DFT results

SevenNet-l3i5 (machine-learned potential) predicts that AlTa3C (Pm-3m) has a unit cell volume of 77.39 Å³ and a number of atoms in the cell of 5. MACE-MPA-0 (machine-learned potential) gives Ba2AsTaO6 (Fm-3m) a unit cell volume of 588.2 Å³ and a number of atoms in the cell of 40.